First-principles data

O6 Sr2 Ti1 Zr1 in P4mm, No. 99 was studied in PBE, where its unit cell volume equals 135.2 Å³, its number of formula units Z equals 1 and its volume per atom equals 13.52 Å³.
ZrTiAs2 in P-3m1 was studied in r2SCAN, where its unit cell volume equals 151.1 Å³ and its number of formula units Z equals 2.
Al1 O4 Sc1 Zn1 in R3m, No. 160 was studied in r2SCAN, where its unit cell volume (hexagonal axes, Z = 3) equals 226.4 Å³.
Within r2SCAN+rVV10, Mn1 Se4 Ti1 in C2/m, No. 12 is found to have a unit cell volume of 259.0 Å³ and a number of formula units Z of 2.
Within r2SCAN, Sr3Ag4Zn2 in C2/m is found to have a unit cell volume (Z = 2) of 472.1 Å³.
As3 Cd2 Ge2 P1 in C2, No. 5 was studied in PBEsol, where its unit cell volume equals 387.7 Å³, its number of atoms in the cell equals 16 and its volume per atom equals 24.23 Å³.
Cd3 S3 Se1 Zn1 in Imm2, No. 44 was studied in PET-OMat-S (machine-learned potential), where its unit cell volume equals 813.7 Å³ and its number of formula units Z equals 4.
Within PBEsol, Hf2TcH in I-4m2 is found to have a unit cell volume of 116.0 Å³ and a number of formula units Z of 2.
Within PET-OMAD-S (machine-learned potential), Tl1 Y1 Zn2 in Cmcm, No. 63 is found to have a unit cell volume (16 atoms) of 320.3 Å³.
O3 Sn1 Ti1 in P21/m, No. 11 was studied in rVV10, where its unit cell volume (Z = 2) equals 149.2 Å³ and its volume per atom equals 14.92 Å³.
Within r2SCAN+rVV10, Ag1 Cl6 K3 Mg1 in R-3m, No. 166 is found to have a unit cell volume (hexagonal axes) of 928.6 Å³, a number of atoms in the cell of 33 and a volume per atom of 28.14 Å³.
K1 Lu1 S2 in R-3m, No. 166 was studied in HSE06, where its unit cell volume (hexagonal axes, Z = 3) equals 299.5 Å³.
Within r2SCAN, Ag5 Ba2 Bi1 S4 Se2 in C2/m, No. 12 is found to have a unit cell volume (Z = 2) of 687.8 Å³ and a volume per atom of 24.56 Å³.
Within HSE06, B3 O6 Sb1 in C2, No. 5 is found to have a unit cell volume of 227.2 Å³ and a number of formula units Z of 2.
Within r2SCAN, Al3 As3 In2 P2 in Imm2, No. 44 is found to have a unit cell volume (20 atoms) of 478.6 Å³.
In1 O6 Sc1 Zn3 in R3m, No. 160 was studied in PBEsol, where its unit cell volume (hexagonal axes) equals 411.9 Å³ and its number of formula units Z equals 3.